Calculated properties

With PET-OMat-S (machine-learned potential), we obtain for Sc2Pt10SiGe (I4/mmm) a volume of the conventional unit cell of 454.7 Å³ and a number of atoms in the cell of 28.

Calculations on Mn3Ni (P63/mmc) with PET-OMat-S (machine-learned potential) yield a volume of the conventional unit cell of 85.62 Å³ and a number of formula units Z of 2.

Calculations on MnPd (P4/mmm, #123) with MACE-MPA-0 (machine-learned potential) (remark: doubtful: it relaxed to a cell whose proportions differ from the given one's by over 8%) yield a volume of the conventional unit cell of 30.39 Å³ and a number of formula units Z of 1.

Calculations on Sr3Ge2As4 (P21/c) with PET-MAD-S 1.6 (machine-learned potential) yield a volume of the conventional unit cell of 993.6 Å³ and a number of atoms in the cell of 36.

Calculations on Tl2ZnF4 (I4/mmm) with HSE yield a volume of the conventional unit cell of 245.2 Å³ and a number of atoms in the cell of 14.

With MACE-MPA-0 (machine-learned potential), we obtain for BeMg₃Se₄ (I4̄2m, #121) a volume of the conventional unit cell of 391.7 Å³ and a number of atoms in the cell of 16.

With GFN1-xTB (tight binding), we obtain for CuPt-ordered InAlP2 (R3m) a volume of the conventional unit cell (hexagonal axes, 12 atoms) of 285.5 Å³.

Calculations on NbAu₄ (I4/mmm, #139) with GGA-PBEsol yield a volume of the conventional unit cell of 170.1 Å³ and a number of formula units Z of 2.

With r²SCAN, we obtain for ZnTe (F4̄3m, #216) a volume of the conventional unit cell of 228.8 Å³, a number of formula units Z of 4 and a volume per atom of 28.60 Å³.

Calculations on Ni₆Ga₄AlSi (I4/mmm, #139) with MACE-MPA-0 (machine-learned potential) yield a volume of the conventional unit cell (Z = 2) of 290.4 Å³.

Calculations on BaSrTi2O6 (P4/mmm) with r²SCAN yield a volume of the conventional unit cell of 123.3 Å³ and a number of atoms in the cell of 10.

Calculations on Ti₄V₂CN (P3̄m1, #164) with GGA-PBEsol yield a volume of the conventional unit cell (8 atoms) of 101.4 Å³.

Calculations on Eu₃Pd₄In₄ (I4̄3m, #217) with MACE-MPA-0 (machine-learned potential) yield a volume of the conventional unit cell (22 atoms) of 561.7 Å³.

Calculations on ordered Ga₀.₇Al₀.₃ (C2/m, #12) with MACE-MPA-0 (machine-learned potential) (remark: doubtful: it relaxed to a cell whose proportions differ from the given one's by over 8%) yield a volume of the conventional unit cell (20 atoms) of 355.9 Å³.

With r2SCAN+rVV10, we obtain for Mg₃Se₄ (P3̄m1, #164) a volume of the conventional unit cell of 153.5 Å³, a number of formula units Z of 1 and a volume per atom of 21.93 Å³.

Calculations on Zn₃S₂Se (R3m, #160) with PET-OMat-S (machine-learned potential) yield a volume of the conventional unit cell (hexagonal axes) of 767.5 Å³ and a number of formula units Z of 6.

With r²SCAN, we obtain for Hf3N2 (R-3c) a volume of the conventional unit cell (hexagonal axes) of 414.9 Å³, a number of atoms in the cell of 30 and a volume per atom of 13.83 Å³.

With vdW-DF3-opt2, we obtain for La₂Hf₂O₇ (C2/m, #12) a volume of the conventional unit cell of 395.5 Å³ and a number of atoms in the cell of 22.

With r2SCAN+rVV10, we obtain for RbGaTe₂ (C2/c, #15) a volume of the conventional unit cell (16 atoms) of 598.7 Å³.

With RPBE, we obtain for MgCd₂O₃ (P3m1, #156) a volume of the conventional unit cell (Z = 2) of 190.3 Å³.

Calculations on CdClF (Pnma, #62) with r2SCAN+D4 yield a volume of the conventional unit cell (12 atoms) of 222.2 Å³.

With r²SCAN, we obtain for ErVC₂ (R3̄m, #166) a volume of the conventional unit cell (hexagonal axes, 12 atoms) of 138.5 Å³.

Calculations on NaAlSnP2 (R3m) with r2SCAN+rVV10 yield a volume of the conventional unit cell (hexagonal axes) of 354.6 Å³ and a number of formula units Z of 3.

With r²SCAN, we obtain for Sn₆As₂P₃S (Cmmm, #65) a volume of the conventional unit cell (24 atoms) of 543.4 Å³.

With r2SCAN+rVV10, we obtain for Zr2CS2 (P-3m1) a volume of the conventional unit cell (5 atoms) of 92.35 Å³.

With r²SCAN, we obtain for MgAl₂₈O₄₂ (P3, #143) a volume of the conventional unit cell of 625.5 Å³ and a number of formula units Z of 1.

With MACE-MPA-0 (machine-learned potential), we obtain for Sr₂ZrHfO₆ (P4/mbm, #127) a volume of the conventional unit cell of 283.6 Å³ and a number of formula units Z of 2.

With r2SCAN+U, we obtain for FeTiO₃ (Cc, #9) a volume of the conventional unit cell (20 atoms) of 210.8 Å³.

Calculations on defect chalcopyrite CdAl₂Te₄ with HSEsol yield a volume of the conventional unit cell of 445.1 Å³ and a number of atoms in the cell of 14.

Calculations on V2Se3 (C2/c) with r²SCAN yield a volume of the conventional unit cell of 400.0 Å³, a number of atoms in the cell of 20 and a volume per atom of 20.00 Å³.

With r²SCAN, we obtain for LaAl (P21/m) a volume of the conventional unit cell of 119.8 Å³ and a number of atoms in the cell of 4.

With r²SCAN, we obtain for MgZn₄S₃Se₂ (I4̄m2, #119) a volume of the conventional unit cell of 427.4 Å³, a number of formula units Z of 2 and a volume per atom of 21.37 Å³.